Calculated properties

r2SCAN+SOC predicts that RhPt2Ga2 (P-3m1) has a unit cell volume (Z = 1) of 77.00 Å³.

MS-B86bl predicts that TiCuGeSi (P4/nmm) has a unit cell volume of 114.5 Å³ and a number of formula units Z of 2.

rev-vdW-DF2 gives Mo3VSe8 (Imm2) a unit cell volume (24 atoms) of 486.5 Å³.

r²SCAN gives Ni4RhGa (P-1) a unit cell volume (12 atoms) of 139.0 Å³.

r²SCAN predicts that V4Ru3Ge (Im-3m) has a unit cell volume (16 atoms) of 219.4 Å³ and a volume per atom of 13.71 Å³.

r²SCAN predicts that ScHf2Pd3 (Imma) has a unit cell volume (24 atoms) of 439.0 Å³ and a volume per atom of 18.29 Å³.

GFN1-xTB (tight binding) predicts that Nb7Ni (R-3m) has a unit cell volume (hexagonal axes, 48 atoms) of 893.4 Å³ and a volume per atom of 18.61 Å³.

MACE-MPA-0 (machine-learned potential) gives CaCoF4 (I41/a) a unit cell volume of 320.4 Å³ and a number of atoms in the cell of 24.